Simulation summary

Calculations on Zn3SeTe2 (space group #44) with WC yield a mean electron effective mass of 0.08 electron masses.
Calculations on γ-sodium hexafluorozirconate(IV) with r2SCAN shifted to the HSE06 gap yield an onset of direct absorption at 1 per μm of 8.91 eV, a calculated onset above band gap of 0.12 eV, an onset of direct absorption at 10 per μm of 9.13 eV, a direct absorption at 589 nm of 0.00 per μm and an efficiency of an ideal solar cell 0.5 μm thick by direct absorption of 0.0 %.
Calculations on Fe7CoN2 (space group #139) with PBEsol (remark: doubtful: two programs disagree under PBEsol) yield a net magnetic moment of 1.48 μB per atom.
In experiments on unstrained Ta2Al (Nb2Al type, P42/mnm), a = 9.828, c = 5.232 Å. In experiments on unstrained Ta2Al (P42/mnm), the density is 12.774 g/cm³ (X-ray). Calculations on sigma-Ta2Al (space group #136) (+3.6% (110) biaxial strain) with r2SCAN yield a lattice constant a of 9.966 Å, a lattice constant c of 5.383 Å, a density of 12.10 g/cm³, a mean distance to the nearest neighbour of 2.698 Å, a shortest distance from Ta to its first shell of neighbours of 2.658 Å and a longest distance from Ta to its first shell of neighbours of 3.448 Å.
Calculations on P3221 SiO2(10-10) on R-3c TeO3(01-12) with r2SCAN+rVV10 with HSE06 band edges yield a valence offset (film less substrate) of 0.12 eV and a conduction offset (film less substrate) of 4.84 eV.
Calculations on PtCr2O6 (space group #58) (evaluated at temperature T = 300 K) with r2SCAN+U yield a median free path (heat carriers) of 130 nm, a median speed (heat carriers) of 3.3 km/s and a median lifetime (heat carriers) of 33 ps.
With r2SCAN+rVV10, we obtain for a cubic Si(100)/tetragonal NbBO4(110) junction a work of separation of 1.45 J/m², a shortest distance across of 1.67 Å and an interface dipole of -0.67 eV.
Calculations on the (1 3 1) surface plane of NiPt5 (space group #65) (terminated by NiPt5 over NiPt5) with r2SCAN yield an outer atoms move out from slab middle (Pt) of -0.01 Å and an outer atoms move out from slab middle (Ni) of -0.03 Å.